When the yttrium aluminum fluoride YAlF6 (Fm-3m) is calculated with PET-OMat-S (machine-learned potential), the unit cell volume is 514.9 Å³, the number of atoms in the cell is 32 and the volume per atom is 16.09 Å³. When Hf3Si3N8 (C2) is calculated with DFT-r2SCAN, the unit cell volume (Z = 2) is 324.7 Å³ and the volume per atom is 11.60 Å³. When CaCu2ZrSn2 (R3m) is calculated with MACE-MPA-0 (machine-learned potential), the unit cell volume (hexagonal axes, Z = 3) is 391.6 Å³. We ran DFT-r2SCAN on SnPbSeTe (P4/mmm) and found that its unit cell volume is 125.2 Å³, its number of formula units Z is 1 and its volume per atom is 31.30 Å³. We ran DFT-PBEsol on AlBN2 (Cm) and found that its volume of the conventional unit cell is 138.3 Å³, its number of atoms in the cell is 16 and its volume per atom is 8.643 Å³. When the thallium indium fluoride TlInF2 (C2/c) is calculated with r2SCAN+rVV10, the unit-cell volume is 315.4 Å³ and the number of formula units Z is 4. We ran HSE03 on intermetallic Nb10MnRe (I4/mmm) and found that its volume of the conventional unit cell is 406.9 Å³ and its number of atoms in the cell is 24. When the iridium platinum antimonide IrPt3Sb8 (R-3) is calculated with DFT-PBEsol, the unit-cell volume (hexagonal axes, 36 atoms) is 804.2 Å³ and the volume per atom is 22.34 Å³. We ran r2SCAN+rVV10 on CuAu-ordered GaSb0.5As0.5 (P-4m2) and found that its unit-cell volume is 101.6 Å³, its number of atoms in the cell is 4 and its volume per atom is 25.40 Å³. We ran DFT-HSE06 on In3PAsSb (Cm) and found that its volume of the conventional unit cell (Z = 4) is 710.7 Å³. When SnGeCSi5 (Cm) is calculated with MACE-MPA-0 (machine-learned potential) (remark: doubtful: it relaxed to a cell whose proportions differ from the given one's by over 8%), the unit cell volume (Z = 2) is 306.9 Å³. We ran PET-OMat-S (machine-learned potential) on CdSn2Se2Te (C2) and found that its unit cell volume is 339.0 Å³ and its number of atoms in the cell is 12. We ran r2SCAN+rVV10 on H30Si14C6O25 (R-3) and found that its cell volume V (hexagonal axes, 225 atoms) is 3368 Å³ and its volume per atom is 14.97 Å³. When Ti4Sn2N3 (P-3m1) is calculated with DFT-r2SCAN, the unit cell volume is 125.6 Å³ and the number of atoms in the cell is 9. We ran DFT-r2SCAN on rocksalt PaC and found that its unit cell volume (Z = 4) is 131.6 Å³ and its volume per atom is 16.45 Å³. When GeSc2Se2Te2 (R3m) is calculated with DFT (LDA), the conventional cell volume (hexagonal axes) is 553.5 Å³ and the number of atoms in the cell is 21. We ran r2SCAN+U on NiCrO(AsO4) (C2/c) and found that its unit-cell volume (Z = 4) is 367.4 Å³. When CaVNiSb2 (F222) is calculated with PET-OMat-S (machine-learned potential), the unit cell volume (20 atoms) is 440.3 Å³. We ran PBE+D3(BJ) on HfPtS2Te2 (Pm) and found that its volume of the conventional unit cell is 138.4 Å³ and its number of atoms in the cell is 6. When PbSrHfTiO6 (F-43m) is calculated with WC, the unit cell volume is 517.1 Å³ and the number of atoms in the cell is 40. We ran PET-OMat-S (machine-learned potential) on intermetallic URuGa5 (P4/mmm) (remark: not the ground state) and found that its unit cell volume (Z = 1) is 128.1 Å³. We ran PET-OMat-S (machine-learned potential) on intermetallic Sc3NiZn2 (P4/mmm) and found that its unit cell volume is 106.7 Å³ and its number of atoms in the cell is 6. We ran DFT-r2SCAN on CsTlBa2V2O8 (P2_1) and found that its cell volume is 502.6 Å³ and its number of formula units Z is 2. We ran SevenNet-0 (machine-learned potential) on In4NAs3 (Amm2) and found that its unit cell volume is 418.4 Å³ and its number of formula units Z is 2. When intermetallic HfPtPdZn (I-4m2) is calculated with DFT-PBEsol, the cell volume (Z = 2) is 124.6 Å³ and the volume per atom is 15.57 Å³. We ran DFT-PBEsol on the hafnium zirconium carbide Hf2ZrC3 (Immm) and found that its unit cell volume (12 atoms) is 149.2 Å³. We ran SG4 on Hf4Ta3NbN4 (I4mm) and found that its volume of the unit cell is 331.1 Å³ and its number of atoms in the cell is 24. When the yttrium scandium aluminum nitride Y2ScAlN4 (Pmmm) is calculated with DFT-PBEsol, the cell volume V is 98.89 Å³ and the number of formula units Z is 1. When Mg4Pd3Au (R-3m) is calculated with EAM (force field), the unit-cell volume (hexagonal axes) is 437.6 Å³ and the number of atoms in the cell is 24. When Ca2Ru4Ge2AsP (Amm2) is calculated with PET-MAD-S 1.6 (machine-learned potential), the unit cell volume (20 atoms) is 350.4 Å³. We ran PET-OMat-S (machine-learned potential) on the palladium gold gallium phosphide Pd4AuGaP (P4/mmm) and found that its unit-cell volume is 109.1 Å³ and its number of atoms in the cell is 7. We ran DFT-PBEsol on MoPt2-type WPt2 and found that its unit-cell volume (6 atoms) is 89.82 Å³.